DFT results

At the r²SCAN level, Sn4Au2Pd (R-3m) shows a cell volume V (hexagonal axes) of 483.0 Å³ and a number of atoms in the cell of 21. According to r²SCAN, Co2CsAs2 (I4/mmm) has a unit cell volume (Z = 2) of 214.6 Å³. At the r²SCAN level, Zn2AgBa3 (P4/mmm) shows a conventional cell volume of 204.4 Å³ and a number of atoms in the cell of 6. At the r²SCAN level, zinc blende cadmium telluride shows a unit cell volume of 282.1 Å³ and a number of atoms in the cell of 8. At the EAM (force field) level, Ni7Co (Fm-3m) shows a unit cell volume of 349.8 Å³ and a number of formula units Z of 4. According to GGA-PBEsol, calcium metaniobate (CaNb2O6) (R3) has a unit-cell volume (hexagonal axes, Z = 9) of 1028 Å³ and a volume per atom of 12.69 Å³. At the r²SCAN level, Cr2TlNaO8 (I-4) shows a unit-cell volume (24 atoms) of 283.4 Å³ and a volume per atom of 11.81 Å³. At the r²SCAN level, CsCl-type GaNi shows a unit cell volume of 23.84 Å³ and a number of formula units Z of 1. At the PET-OMat-S (machine-learned potential) level, GaCu2Zn4 (I4/mmm) shows a unit cell volume of 214.6 Å³ and a number of formula units Z of 2. According to r²SCAN, CaZnS4C4N4 (P1) has a cell volume V of 325.9 Å³ and a number of atoms in the cell of 14. According to DFT-LDA, Ta2NbP3 (P-3m1) has a volume of the conventional unit cell of 93.55 Å³, a number of formula units Z of 1 and a volume per atom of 15.59 Å³. At the rSCAN level, SrCsAs (P4/nmm) shows a unit cell volume (6 atoms) of 250.3 Å³.